| formula | symmetry | method | result |
|---|---|---|---|
| rocksalt BaO | Fm3̄m, no. 225 | PET-OMAD-S (machine-learned potential) | cell volume 167.3 Å³; number of atoms in the cell 8; volume per atom 20.91 Å³ |
| Pt₄SiGe₃ | R3, no. 146 | MACE-MPA-0 (machine-learned potential) | cell volume (hexagonal axes) 385.3 Å³; number of atoms in the cell 24 |
| Cs2ZnGe3Se8 | P212121 | BEEF-vdW | cell volume (56 atoms) 1920 Å³; volume per atom 34.28 Å³ |
| Ba₃AsBr₃ | Pm3̄m, no. 221 | MS0 | cell volume (7 atoms) 291.3 Å³ |
| Ti₇Nb₂ | P6̄2m, no. 189 | DFT-r2SCAN | cell volume (9 atoms) 155.9 Å³; volume per atom 17.32 Å³ |
| FeNbSe3 | P21/m | r²SCAN+rVV10 | cell volume 219.5 Å³; number of formula units Z 2 |
| RbBiO₃ | Cmcm, no. 63 | DFT-HSE06 | cell volume (20 atoms) 322.8 Å³ |
| CuFe₃(PO₄)₄ | Pm, no. 6 | r²SCAN+U+rVV10 | cell volume (Z = 1) 264.0 Å³ |